Computed values

Calculations on Ge vacancy in La3CuGeS7 in P63 with HSE06 yield a (0/2-) charge transition level above the VBM of 1.44 eV, a (0/2-) charge transition level below the CBM of 1.26 eV, a (2-/4-) charge transition level above the VBM of 1.90 eV and a (2-/4-) charge transition level below the CBM of 0.81 eV.
Calculations on a La substitutional on Sr in scheelite-type strontium chromate with HSE06 (remark: further charges may be stable) yield a (1+/0) charge transition level above the VBM of 2.92 eV and a (1+/0) charge transition level below the CBM of 0.93 eV.
Calculations on a P substitutional on N in C15H15NSe2 in P-1, #2 with HSE06 yield a (0/1-) charge transition level above the VBM of 3.75 eV and a (0/1-) charge transition level below the CBM of 0.05 eV.
Calculations on a H interstitial defect in huntite-type neodymium gallium borate with r²SCAN with HSE06 band edges (remark: 4f levels left out) yield a (1+/1-) charge transition level above the VBM of 4.18 eV and a (1+/1-) charge transition level below the CBM of 2.46 eV.
With r2SCAN, we obtain for holes trapped by the film itself in a-ZnSnO3 (site-to-site average) (remark: the same calculation in HSE06 failed its lab check; a learned potential made the glass) a (2+/1+) charge transition level above the VBM of -0.08 eV, a (1+/0) charge transition level above the VBM of -0.02 eV and a (2+/0) charge transition level above the VBM of -0.05 eV.
With DD-RSH-CAM, we obtain for a H interstitial defect in β-sodium gallate a (1+/1-) charge transition level above the VBM of 5.98 eV and a (1+/1-) charge transition level below the CBM of 0.97 eV.
With r²SCAN with HSE06 band edges, we obtain for interstitial As in zinc arsenate (Zn3(AsO4)2) in P2_1/c, #14 a (1+/0) charge transition level above the VBM of 4.33 eV and a (1+/0) charge transition level below the CBM of 0.05 eV.
With r²SCAN+rVV10 with HSE06 band edges, we obtain for Cu on the Hg site in HgCuSeBr in Pmma, #51 (crystallographic site 2f, (x, y, z) = (0.25, 0.5, 0.72)) a (0/1-) charge transition level above the VBM of 0.91 eV and a (0/1-) charge transition level below the CBM of 0.91 eV.